Simulation summary

## Sb2F7 [P21/m]
r2SCAN+rVV10 results
density of states effective mass for electrons: 2.9 m_e
effective density of states for electrons at T = 300 K: 1.2e+20 cm⁻³
energy of the next conduction band above the lowest one: 0.04 eV
valence-band hole effective mass: 2.6 m_e
valence-band density-of-states effective mass: 2.9 m_e
effective DOS N_v (T = 300 K): 1.2e+20 cm⁻³

## Tl3BeF5 [I4/mcm]
r2SCAN results
basal-plane hole effective mass: 1.0 m_e
hole effective mass along [001]: 8.2 m_e

## TaNb3Co2Ni2 [No. 8], 2/2 superlattice
r2SCAN results
volume per atom: 14.2 Å³/atom

## Er5C2Br9 [No. 14]
r2SCAN+rVV10 results
average QTAIM atomic volume of Er: 15.1 Å3
average QTAIM atomic volume of C: 14.6 Å3
average QTAIM atomic volume of Br: 36.5 Å3

## Y3N2F2 [No. 166]
r2SCAN+D4 results
calculated density: 5.61 g/cm3
energy above the convex hull of competing phases: 16 meV/atom
electronic DOS g(E_F): 0.14 per eV per atom

## Cs2FBr [No. 166]
evGW@r2SCAN results
theoretical lowest direct band-gap energy E_dir: 7.905 eV

## Nb2Pt9Ga [P4/mmm]
r2SCAN results
Nb–Pt nearest-neighbor distance: 2.74 Å
Pt–Ga nearest-neighbor distance: 2.79 Å
first-neighbor distance r(Pt–Pt): 2.79 Å

## NaGaGeS4 [No. 82]
HSE06 results
lattice parameter a: 6.206 Å
unit cell dimension c: 8.946 Å

## W3MoSeTe7 [P3m1], neutral W vacancy (site 2 of 3), 36-atom cell, from the pure elements
PBEsol results
remark: doubtful: it includes the strain energy of another functional's geometry
formation energy E_f: 2.55 eV

## Cs3Rb4Au5O2 [Immm]
r2SCAN results
energy above the convex hull: 22 meV/atom
atomization energy per atom: 2.65 eV per atom
calculated density: 6.21 g/cm3
formation energy with SOC: -0.632 eV per atom

## Li8PbO6 (octalithium plumbate) [No. 148], substitutional F on the O site (FO), growth conditions most conducive to defect formation
r2SCAN with HSE06 band edges results
formation energy with the Fermi level at midgap: 0.57 eV

## hexagonal lanthanum oxide, O diffusion via vacancies, q=+2
HSE06 results
remark: not checked against measurements
single-hop diffusion barrier at the shortest hop distance of 2.89 Å: 0.71 eV